DFT results

Cu2IrGa in Fm-3m
functional: PET-OMAD-S (machine-learned potential)
unit cell volume: 203.6 Å³
number of atoms in the cell: 16

ZrSn$_3$Se$_8$ in No. 164
functional: PBE+D3(BJ)
unit cell volume: 302.6 Å³
number of formula units Z: 1